DFT results

* Ba2Co2O5 in P-1: r²SCAN+U unit cell volume (36 atoms) 537.8 Å³
* InAgO in Pma2: optB88-vdW volume of the conventional unit cell 237.5 Å³, number of atoms in the cell 12
* MoNbS2Se2 in P3m1: LDA cell volume V (6 atoms) 112.4 Å³
* Tl2ThCl6 in P312: r²SCAN+rVV10 volume of the conventional unit cell (9 atoms) 296.9 Å³